compound; space group; case; functional; result
MnAu3Sn4; P63mc; (0001)-oriented surface; RPBE; "RPBE ΔE_ads(*H) 0.18 eV; CO adsorption energy (RPBE) -0.02 eV; RPBE-calculated ΔE_ads(H) − ΔE_ads(CO) 0.19 eV"
alpha-Ti; P63/mmc; (0001) surface, slab: large; RPBE; "RPBE ΔE_ads(*H) -0.99 eV; OH adsorption energy (RPBE) -2.322 eV; RPBE-calculated ΔE_ads(H) − ΔE_ads(OH) 1.33 eV"
NiMn2N2; I4/mmm; (001)-oriented surface; RPBE; "RPBE ΔE_ads(*H) 0.37 eV; OH adsorption energy (RPBE) 0.63 eV; RPBE-calculated ΔE_ads(H) − ΔE_ads(OH) -0.26 eV"
full-Heusler Ni2TiSn; -; (110)-oriented surface; RPBE; "RPBE ΔE_ads(*H) -0.72 eV; CO adsorption energy (RPBE) -1.59 eV; RPBE-calculated ΔE_ads(H) − ΔE_ads(CO) 0.87 eV"
CeNiGe; P63/mmc; (10-12)-oriented surface; RPBE; "RPBE ΔE_ads(*H) -0.497 eV; CO adsorption energy (RPBE) -1.41 eV; RPBE-calculated ΔE_ads(H) − ΔE_ads(CO) 0.91 eV"